Calculated properties

crystal; space group; system; method; result
MnTl2CsBr8; No. 10; -; r2SCAN+U+rVV10; "energy above hull 116 meV/atom; states at Fermi level 0.20 per eV per atom; unenhanced Sommerfeld coefficient 5.6 mJ/(mol K²); density 5.44 g/cm³; formation energy with spin-orbit coupling -0.916 eV/atom"
Y2Rh6BC; Fm-3m; -; DFT-r2SCAN; "energy above hull 0.0 meV/atom; cohesive energy 6.17 eV/atom; states at Fermi level 0.65 per eV per atom; unenhanced Sommerfeld coefficient 15.2 mJ/(mol K²); density 9.41 g/cm³"
NbSeS; P-3m1; P-3m1 order with 25% unlike pairs; PBEsol+DMFT; electronic heat capacity coefficient γ 5.820 mJ/(mol K²)
Ba3SbBO3; No. 194; -; r2SCAN+rVV10; "isochoric heat capacity (50 K) 65.6 J/(mol K); isochoric heat capacity (100 K) 112.0 J/(mol K); isochoric heat capacity (200 K) 144.0 J/(mol K); isochoric heat capacity (298 K) 160.0 J/(mol K); isochoric heat capacity (600 K) 183.2 J/(mol K); isochoric heat capacity (1000 K) 192.8 J/(mol K)"
Pd2CoTi3; No. 123; -; DFT-r2SCAN; "energy above hull 29 meV/atom; cohesive energy 4.97 eV/atom; states at Fermi level 0.84 per eV per atom; unenhanced Sommerfeld coefficient 11.82 mJ/(mol K²); density 7.73 g/cm³"
Cd3BeTe4; No. 121; -; PET-OMAD-S (machine-learned potential); "lowest optical phonon at the zone centre (negative if imaginary) 42.52 cm⁻¹; mean linear thermal expansion coefficient at 300 K 11.36 10⁻⁶/K; mean Grüneisen parameter at 300 K 1.164; heat capacity at constant pressure at 300 K 190.56 J/(mol K); entropy at 298.15 K 337.28 J/(mol K)"
PdCo4Ti5; No. 123; -; DFT-r2SCAN; "energy above hull 21 meV/atom; cohesive energy 5.06 eV/atom; states at Fermi level 0.81 per eV per atom; unenhanced Sommerfeld coefficient 19.2 mJ/(mol K²); density 6.99 g/cm³"
AlB; No. 166; -; DFT-PBEsol; entropy at 298.15 K 32.80 J/(mol K)